Ta2Pt3S8 (Pbam); DFT (r2SCAN); magnetic moment: 0.00 μB/atom
Ba2AuBi (Fm-3m); r2SCAN+rVV10; magnetic moment: 0.00 μB/atom
K<sub>3</sub>Ca<sub>2</sub>PuO<sub>6</sub> (C2/m); DFT (r2SCAN); magnetic moment: 0.00 μB/atom
Ba<sub>4</sub>Nb<sub>2</sub>O<sub>9</sub> (P-62m); DFT (PBEsol); magnetic moment: 0.00 μB/atom